Computed values

## Hf₂N₃Rb (I4/mmm, No. 139)
HSE06 results
computed smallest direct gap: 2.39 eV
bandgap calculated with spin–orbit coupling (SOC): 2.28 eV

## a-In₀.₄₃Ga₀.₄Zn₀.₁₇O₁.₄₂
r2SCAN+rVV10 results
remark: a learned potential made the glass; this method failed its lab check; its conductivities tend to be low
thermal conductivity at 300 K from Allen-Feldman theory: 0.763 W/(m·K)
thermal diffusivity at 300 K: 0.300 mm²/s

## AlGa₂V₈ (C2/m, No. 12)
r2SCAN results
slope of ln(magnetic moment) vs. ln(volume): 4.14
bulk modulus (K): 143 GPa

## CaFe₃O₅ (Cmcm, No. 63)
r2SCAN+U results
mean on-site force constant Φii of Ca: 148 N/m
mean on-site force constant Φii of Fe: 207 N/m
mean on-site force constant Φii of O: 170 N/m